{"formula": "tetragonal Al2GaP2As", "sg": "I-4m2", "xc": "DFT-PBEsol", "lowest optical phonon at the zone centre (negative if imaginary) [cm⁻¹]": 90.92, "mean lattice thermal conductivity at 300 K [W/(m K)]": 38.31, "lattice thermal conductivity across the c axis at 300 K [W/(m K)]": 43.16, "mean lattice thermal conductivity at 300 K with a single isotope of each element [W/(m K)]": 39.10}
{"formula": "orthorhombic Y3Co4", "sg": "Cmcm", "xc": "DFT-PBE", "volume [Å³/atom]": 18}
{"formula": "orthorhombic NbO2I", "sg": "Pnma", "xc": "r2SCAN+D4", "magnetic moment [μB/atom]": 0.0}
{"formula": "tetragonal CSi7", "sg": "P-4m2", "xc": "GFN1-xTB (tight binding)", "volume [Å³/atom]": 19}
{"formula": "Mg6CoO8", "sg": "Fm-3m", "xc": "DFT (r2SCAN)", "density [g/cm³]": 3.82, "energy above competing phases [meV/atom]": -10, "cohesive energy [eV/atom]": 5.13}
{"formula": "rhombohedral Rb3SbAs6", "sg": "R3", "xc": "DFT (r2SCAN)", "magnetic moment [μB/atom]": 0.0}
{"formula": "rhombohedral LiHfSe2", "sg": "R-3m", "xc": "r2SCAN+rVV10", "volume [Å³/atom]": 20}
{"formula": "tetragonal Ba2HfNbO6", "sg": "P4/mmm", "xc": "r2SCAN+rVV10", "width of the clear window above the lowest plasmon [eV]": 2.83, "width of the hyperbolic range of photon energy [eV]": 0.53, "chroma C*": 14, "lightness L*": 47, "redness a*": -2, "yellowness b*": 14}